lead sulphide (I4/mmm, no. 139) was studied in r2SCAN+rVV10 (remark: elastically unstable), where its single-crystal elastic constant C11 equals 84.1 GPa, its single-crystal elastic constant C12 equals 45.3 GPa, its single-crystal elastic constant C13 equals 5.5 GPa, its single-crystal elastic constant C33 equals 34.9 GPa, its single-crystal elastic constant C44 equals -10.5 GPa and its single-crystal elastic constant C66 equals 59.4 GPa.

Within DFT-r2SCAN, Pd$_{15}$P$_2$ (R$\bar{3}$, no. 148) is found to have a single-crystal elastic constant C15 of -12.8 GPa.

InAs$_2$Se$_6$ (C2/c, no. 15) was studied in r2SCAN+rVV10, where its single-crystal elastic constant C11 equals 52.3 GPa, its single-crystal elastic constant C12 equals 20.6 GPa, its single-crystal elastic constant C13 equals 13.3 GPa, its single-crystal elastic constant C22 equals 24.6 GPa, its single-crystal elastic constant C23 equals 5.3 GPa and its single-crystal elastic constant C33 equals 23.7 GPa.

AuIn2 (P21/m) was studied in DFT-r2SCAN (remark: elastically unstable), where its single-crystal elastic constant C44 equals -12.1 GPa, its single-crystal elastic constant C55 equals 9.0 GPa, its single-crystal elastic constant C66 equals 5.3 GPa, its single-crystal elastic constant C15 equals 1.4 GPa, its single-crystal elastic constant C25 equals 1.4 GPa and its single-crystal elastic constant C35 equals 1.3 GPa.

barium orthotellurate (Fm$\bar{3}$m, no. 225) was studied in DFT-r2SCAN (remark: elastically unstable), where its single-crystal elastic constant C11 equals 216 GPa, its single-crystal elastic constant C12 equals 44.2 GPa and its single-crystal elastic constant C44 equals -2.6 GPa.

Within DFT-r2SCAN, M-type terbium orthotantalate is found to have a single-crystal elastic constant C44 of 69.9 GPa, a single-crystal elastic constant C55 of 94.1 GPa, a single-crystal elastic constant C66 of 68.0 GPa, a single-crystal elastic constant C15 of 14.0 GPa, a single-crystal elastic constant C25 of -5.0 GPa and a single-crystal elastic constant C35 of -24.3 GPa.

Zr5Cu4Zn (P4/mmm) was studied in DFT-r2SCAN, where its single-crystal elastic constant C11 equals 157 GPa, its single-crystal elastic constant C12 equals 104 GPa, its single-crystal elastic constant C13 equals 102 GPa, its single-crystal elastic constant C33 equals 154 GPa, its single-crystal elastic constant C44 equals 48.5 GPa and its single-crystal elastic constant C66 equals 49.4 GPa.

HfGaAl (Cmmm, no. 65) was studied in DFT-r2SCAN, where its single-crystal elastic constant C44 equals 76.0 GPa, its single-crystal elastic constant C55 equals 96.9 GPa and its single-crystal elastic constant C66 equals 72.7 GPa.

Within DFT-r2SCAN, Ca$_3$Al$_2$Sn$_2$ (Immm, no. 71) is found to have a single-crystal elastic constant C11 of 111 GPa, a single-crystal elastic constant C12 of 18.2 GPa, a single-crystal elastic constant C13 of 26.1 GPa, a single-crystal elastic constant C22 of 68.2 GPa, a single-crystal elastic constant C23 of 19.8 GPa and a single-crystal elastic constant C33 of 102 GPa.

W$_2$Rh$_5$Pt (Amm2, no. 38) was studied in DFT-r2SCAN, where its single-crystal elastic constant C44 equals 147 GPa, its single-crystal elastic constant C55 equals 117 GPa and its single-crystal elastic constant C66 equals 119 GPa.

K$_3$AgSn$_3$Se$_8$ (P4/nbm, no. 125) was studied in r2SCAN+rVV10, where its single-crystal elastic constant C11 equals 36.4 GPa, its single-crystal elastic constant C12 equals 10.7 GPa, its single-crystal elastic constant C13 equals 13.0 GPa, its single-crystal elastic constant C33 equals 63.2 GPa, its single-crystal elastic constant C44 equals 10.3 GPa and its single-crystal elastic constant C66 equals 11.4 GPa.

AgGa2 (P-3m1) was studied in DFT-r2SCAN, where its single-crystal elastic constant C11 equals 92.1 GPa, its single-crystal elastic constant C12 equals 66.9 GPa, its single-crystal elastic constant C13 equals 59.8 GPa, its single-crystal elastic constant C33 equals 167 GPa, its single-crystal elastic constant C44 equals 38.9 GPa and its single-crystal elastic constant C14 equals 0.7 GPa.

Within r2SCAN+rVV10, CaAg$_2$Bi$_2$ (Cmcm, no. 63) is found to have a single-crystal elastic constant C11 of 82.3 GPa, a single-crystal elastic constant C12 of 34.6 GPa, a single-crystal elastic constant C13 of 40.0 GPa, a single-crystal elastic constant C22 of 58.7 GPa, a single-crystal elastic constant C23 of 39.5 GPa and a single-crystal elastic constant C33 of 81.2 GPa.

Within r2SCAN+U, Na2CoSi4O10 (P-1) is found to have a single-crystal elastic constant C45 of -5.1 GPa, a single-crystal elastic constant C46 of -1.3 GPa and a single-crystal elastic constant C56 of -1.1 GPa.

SrPtGa$_2$ (Cmcm, no. 63) was studied in DFT-r2SCAN, where its single-crystal elastic constant C44 equals 38.8 GPa, its single-crystal elastic constant C55 equals 19.8 GPa and its single-crystal elastic constant C66 equals 33.5 GPa.

Within DFT-r2SCAN, Li3BN2 (I41/amd) is found to have a single-crystal elastic constant C11 of 163 GPa, a single-crystal elastic constant C12 of 70.5 GPa, a single-crystal elastic constant C13 of 31.9 GPa, a single-crystal elastic constant C33 of 101 GPa, a single-crystal elastic constant C44 of 42.1 GPa and a single-crystal elastic constant C66 of 47.8 GPa.

BaSnOTe (Pnma, no. 62) was studied in r2SCAN+rVV10, where its single-crystal elastic constant C44 equals 29.9 GPa, its single-crystal elastic constant C55 equals 27.3 GPa and its single-crystal elastic constant C66 equals 33.3 GPa.

Within r2SCAN+rVV10, C$_{16}$H$_{11}$ClOSe (P$\bar{1}$, no. 2) is found to have a single-crystal elastic constant C45 of 1.2 GPa, a single-crystal elastic constant C46 of -1.6 GPa and a single-crystal elastic constant C56 of 2.1 GPa.

Within r2SCAN+rVV10, Na$_5$H$_{29}$I$_2$O$_{24}$ (P$\bar{1}$, no. 2) is found to have a single-crystal elastic constant C11 of 28.7 GPa, a single-crystal elastic constant C12 of 24.8 GPa, a single-crystal elastic constant C13 of 15.0 GPa, a single-crystal elastic constant C22 of 52.7 GPa, a single-crystal elastic constant C23 of 19.8 GPa and a single-crystal elastic constant C33 of 34.8 GPa.

Within DFT-r2SCAN, YCoPdSi$_2$ (I$\bar{4}$m2, no. 119) is found to have a single-crystal elastic constant C11 of 232 GPa, a single-crystal elastic constant C12 of 71.5 GPa, a single-crystal elastic constant C13 of 97.3 GPa, a single-crystal elastic constant C33 of 243 GPa, a single-crystal elastic constant C44 of 91.8 GPa and a single-crystal elastic constant C66 of 79.9 GPa.

Within DFT-r2SCAN, Au$_2$In (I4/mmm, no. 139) is found to have a single-crystal elastic constant C11 of 97.9 GPa, a single-crystal elastic constant C12 of 78.8 GPa, a single-crystal elastic constant C13 of 95.3 GPa, a single-crystal elastic constant C33 of 242 GPa, a single-crystal elastic constant C44 of 16.1 GPa and a single-crystal elastic constant C66 of 0.9 GPa.

Rh2CuAl8 (C2/m) was studied in DFT-r2SCAN, where its single-crystal elastic constant C46 equals 12.9 GPa.

Within r2SCAN+rVV10, La$_6$Sb$_3$TeSe$_2$ (C2/m, no. 12) is found to have a single-crystal elastic constant C11 of 146 GPa, a single-crystal elastic constant C12 of 19.3 GPa, a single-crystal elastic constant C13 of 22.5 GPa, a single-crystal elastic constant C22 of 107 GPa, a single-crystal elastic constant C23 of 62.9 GPa and a single-crystal elastic constant C33 of 102 GPa.

Within DFT-r2SCAN, GeNb3S6 (P6322) is found to have a single-crystal elastic constant C11 of 181 GPa, a single-crystal elastic constant C12 of 47.0 GPa, a single-crystal elastic constant C13 of 22.4 GPa, a single-crystal elastic constant C33 of 99.3 GPa and a single-crystal elastic constant C44 of 36.1 GPa.

Within r2SCAN+U, perovskite cerium scandate is found to have a single-crystal elastic constant C11 of 269 GPa, a single-crystal elastic constant C12 of 109 GPa, a single-crystal elastic constant C13 of 129 GPa, a single-crystal elastic constant C22 of 267 GPa, a single-crystal elastic constant C23 of 113 GPa and a single-crystal elastic constant C33 of 285 GPa.

Within DFT-r2SCAN, Na$_2$CoS$_2$ (Ibam, no. 72) is found to have a single-crystal elastic constant C11 of 51.0 GPa, a single-crystal elastic constant C12 of 35.4 GPa, a single-crystal elastic constant C13 of 24.8 GPa, a single-crystal elastic constant C22 of 63.4 GPa, a single-crystal elastic constant C23 of 21.7 GPa and a single-crystal elastic constant C33 of 58.8 GPa.

Ba4Bi2N (I4/mmm) was studied in r2SCAN+rVV10, where its single-crystal elastic constant C11 equals 55.2 GPa, its single-crystal elastic constant C12 equals 31.0 GPa, its single-crystal elastic constant C13 equals 21.0 GPa, its single-crystal elastic constant C33 equals 61.1 GPa, its single-crystal elastic constant C44 equals 15.2 GPa and its single-crystal elastic constant C66 equals 23.6 GPa.

Within DFT-r2SCAN, CaLaPtCu (Amm2, no. 38) is found to have a single-crystal elastic constant C11 of 100 GPa, a single-crystal elastic constant C12 of 55.3 GPa, a single-crystal elastic constant C13 of 48.4 GPa, a single-crystal elastic constant C22 of 90.3 GPa, a single-crystal elastic constant C23 of 40.4 GPa and a single-crystal elastic constant C33 of 78.3 GPa.

Within DFT-r2SCAN, copper cadmium germanium selenide (Pc, no. 7) is found to have a single-crystal elastic constant C46 of -0.7 GPa.

Ba$_2$ZnSn (P2$_1$/m, no. 11) was studied in DFT-r2SCAN, where its single-crystal elastic constant C11 equals 36.7 GPa, its single-crystal elastic constant C12 equals 15.8 GPa, its single-crystal elastic constant C13 equals 14.8 GPa, its single-crystal elastic constant C22 equals 44.5 GPa, its single-crystal elastic constant C23 equals 19.6 GPa and its single-crystal elastic constant C33 equals 36.8 GPa.

Ca$_3$Au$_2$In (P4/mmm, no. 123) was studied in DFT-r2SCAN, where its single-crystal elastic constant C11 equals 74.6 GPa, its single-crystal elastic constant C12 equals 34.0 GPa, its single-crystal elastic constant C13 equals 37.1 GPa, its single-crystal elastic constant C33 equals 71.4 GPa, its single-crystal elastic constant C44 equals 32.0 GPa and its single-crystal elastic constant C66 equals 28.9 GPa.

anti-Ruddlesden-Popper Ca$_4$Sb$_2$O (I4/mmm, no. 139) was studied in r2SCAN+rVV10, where its single-crystal elastic constant C11 equals 116 GPa, its single-crystal elastic constant C12 equals 26.5 GPa, its single-crystal elastic constant C13 equals 29.0 GPa, its single-crystal elastic constant C33 equals 99.2 GPa, its single-crystal elastic constant C44 equals 32.0 GPa and its single-crystal elastic constant C66 equals 46.7 GPa.